Simulation summary

r2SCAN + spin-orbit coupling predicts that PtS4F (space group P-1) has an intrinsic Seebeck coefficient at 900 K with DOS scattering of 351 uV/K.

r2SCAN predicts that Ti4InAlN2 (space group P-6m2, #187) has an In-site V_zz of -21.1 ×10²¹ V/m², a quadrupole asymmetry parameter for indium of 0.00, an In quadrupolar coupling magnitude of 395 MHz, a highest-frequency In NQR line of 65.8 MHz, an Al-site V_zz of -4.25 ×10²¹ V/m² and a quadrupole asymmetry parameter for aluminum of 0.00.

r2SCAN with HSE06 band edges gives Cr3Si on top of ZnTe(110) (remark: this method failed a lab check: a barrier's change between two contacts on one III–V crystal; this method failed a lab check: a barrier's change between two nitrides or other such compounds on Si or Ge) an n-type Schottky barrier of 1.11 eV and a p-type Schottky barrier of 0.847 eV.

r2SCAN+rVV10 predicts that Cs2ZrP2 (space group Ibam, #72) has a VB1–VB2 splitting of 0.54 eV.

r2SCAN predicts that neodymium sesquioxide (space group P-3m1, #164) has a conduction-band Fröhlich electron–phonon coupling constant of 2.35, an electron polaron binding energy of 152 meV, a conduction-band polaron mass of 1.2 m0, a Frohlich coupling strength for holes of 3.25 and a binding energy of the hole polaron of 213 meV.

r2SCAN predicts that SrCuZn(PO4)2 (space group P-1, #2) has an elastic constant C24 of -15.7 GPa, an elastic constant C25 of 12.8 GPa, an elastic constant C26 of 13.5 GPa, an elastic constant C34 of -1.7 GPa, an elastic constant C35 of 17.0 GPa and an elastic constant C36 of 4.0 GPa.

HSE06 gives hafnium titanate (space group I-4m2, #119) an electronic part of the relative permittivity (ε_el) of 4.48, an index of refraction of 2.12, an optical birefringence of 0.091, an electronic zero-frequency reflectivity R(0) of 0.128 and an electronic polarizability of 9.77 Å³ per formula unit. Experiment gives HfTiO4 (orthorhombic, Pbcn) a refractive index of 2.08 (film, at 550 nm, as deposited, XPS Hf:Ti 0.48:0.52).

r2SCAN+rVV10 predicts that F-43m BeTe(110) on top of R-3m KNdS2(10-14) has a work of separation of 0.465 J/m^2, a shortest interatomic distance across the interface of 2.10 angstrom and an interfacial dipole of 1.08 eV.

HSE06 + spin-orbit coupling predicts that Cu2ZrTeSe2 (space group C2/m) has a thermoelectric power of the undoped crystal along its lowest-resistivity direction at room temperature of 452 uV/K, a thermoelectric power of the undoped crystal along its lowest-resistivity direction at 600 K of 237 uV/K, a thermoelectric power of the undoped crystal along its lowest-resistivity direction at 900 K of 152 uV/K, an intrinsic thermopower along the second most conductive direction at room temperature of 701 uV/K, an intrinsic thermopower along the second most conductive direction at 600 K of 406 uV/K and an intrinsic thermopower along the second most conductive direction at 900 K of 317 uV/K.

r2SCAN predicts that ScHfNb (space group P4/nmm, #129) has a calculated band gap of 0.00 eV.

r2SCAN+rVV10 predicts that RbLaSeS (space group R3m) has an energy above the convex hull of 4 meV atom⁻¹, an energy of cohesion of 4.84 eV/atom and a crystal density of 4.36 g/cc.

r2SCAN predicts that Y2CoNi (space group P21/m, #11) has a formation energy from the elements of -0.20 eV/atom.

r2SCAN gives La2Pd3Ge3 (space group Pmmn) an ε′(633 nm) of 0.23 and an ε_2 at 633 nm of 10.

MS-B86bl gives TiWAs (space group P-62m, #189) (remark: doubtful: it includes the strain energy of another functional's geometry) a formation energy from the elements of -0.46 eV/atom.

r2SCAN predicts that Hf2MoIr (space group Fm-3m) (remark: the magnetic order is undecided) has a magnetic moment per atom of 0.05 μB/atom.

r2SCAN+rVV10 gives C21H44LiN3Si2 (space group P1) an elastic shear modulus of 4.9 GPa, an elastic modulus (E) of 12.4 GPa, a transverse contraction ratio of 0.27, a crystal density of 1.12 g/cc, an inverse volume compressibility of 9.0 GPa and a universal anisotropy index A^U of 0.75.

r2SCAN predicts that La4PtS7 (space group C2/m) has an elastic shear modulus of 24.8 GPa, an elastic modulus (E) of 66.2 GPa, a transverse contraction ratio of 0.33, a crystal density of 5.41 g/cc, an inverse volume compressibility of 63.3 GPa and a universal anisotropy index A^U of 2.1.

HSE06 predicts that Rb3AcSb2O6 (space group P-3m1, #164) has a calculated band gap of 4.04 eV.

r2SCAN+rVV10 predicts that Cmcm HfGe2(001) on top of Fm-3m SrO(100), lattice match 2 has a shortest interatomic distance across the interface of 1.96 angstrom and an interfacial dipole of 3.60 eV.

HSE06 predicts that KLiPuO3 (space group P21/m) has a calculated direct band gap of 2.86 eV.

r2SCAN+U+rVV10 gives CoW2Cl10 (space group Cc, #9) a magnetic moment per atom of 0.08 μB/atom.

r2SCAN predicts that SrPdP (space group P-6m2, #187) has a nearest-neighbour bond length d(Pd–P) of 2.39 angstrom and a nearest-neighbour bond length d(Sr–P) of 3.27 angstrom.

r2SCAN shifted to the HSE06 gap gives Fr2ScInF6 (space group Fm-3m, #225) a photon energy hν at the 10 per micron onset of direct absorption of 5.29 eV, an optical absorption coefficient for vertical transitions at a wavelength of 589 nm of 0.00 per μm and a theoretical maximum power conversion efficiency of a 0.5 μm thick solar cell from direct absorption of 0.0 %.

r2SCAN predicts that SrYBS4 (space group P21/m, #11) has a Sr-site V_zz of 2.84 ×10²¹ V/m², a quadrupole asymmetry parameter for strontium of 0.70, a Sr quadrupolar coupling magnitude of 20.9 MHz, a highest-frequency Sr NQR line of 3.35 MHz, an Y-site V_zz of 6.09 ×10²¹ V/m² and a quadrupole asymmetry parameter for yttrium of 0.98.